Computed values

crystal; symmetry; theory; remark; result
Ni7GeAs2; I4/mmm, tetragonal; r²SCAN; -; "unit-cell volume (Z = 2) 246.2 Å³; volume per atom 12.31 Å³"
YScN2; P4/mmm; PET-OMAD-S (machine-learned potential); -; "volume of the conventional unit cell (Z = 1) 51.28 Å³; volume per atom 12.82 Å³"
MoN; Pm-3m, cubic; MS2; -; "conventional cell volume 68.48 Å³; number of formula units Z 3"
Sr6Ni; Cmcm, orthorhombic; r²SCAN; -; conventional cell volume (28 atoms) 1345 Å³
Ca2MgTeO6; C2/m; MACE-MPA-0+D3(BJ) (machine-learned potential); -; "unit cell volume (Z = 2) 236.9 Å³; volume per atom 11.85 Å³"
Mn3C; Pnma, orthorhombic; GGA-PBEsol; -; unit cell volume (Z = 4) 141.5 Å³
alpha-Ca; -; r2SCAN+D3(BJ); -; "unit-cell volume 169.0 Å³; number of atoms in the cell 4"
α-Zn2V2O7; -; r²SCAN; -; "cell volume V 582.1 Å³; number of atoms in the cell 44; volume per atom 13.23 Å³"
Ba6Au5Ge; Cmmm, orthorhombic; r²SCAN; -; "conventional cell volume 769.4 Å³; number of formula units Z 2"
zinc-blende GaSb; F-43m, cubic; GGA-PBEsol; -; "unit cell volume 228.3 Å³; number of atoms in the cell 8"
Mg3ZnO4; R-3m, rhombohedral; GGA-PBEsol; -; "unit cell volume (hexagonal axes) 229.3 Å³; number of formula units Z 3"
Pd5Al; P4/mmm, tetragonal; EAM (force field); doubtful: it relaxed to a cell whose proportions differ from the given one's by over 8%; "conventional cell volume 90.20 Å³; number of formula units Z 1"